First-principles data

Calculations on Zr5IrZn4 (space group P4/mmm) with r2SCAN yield a states at the Fermi level of 0.41 per eV per atom.
Calculations on Y3Te2Se (space group P-3m1) with HSE06 (remark: without LO-TO splitting) yield a highest zone-center phonon of 204 cm⁻¹.
With r2SCAN, we obtain for cesium stannate (space group Cmcm) a shear modulus of 19 GPa and a Young's modulus of 49 GPa.
With PBEsol, we obtain for Cr3Mo3Si2 (space group R-3) (+1% uniaxial strain along [1-100]) a volume of 12.9 Å³ per atom.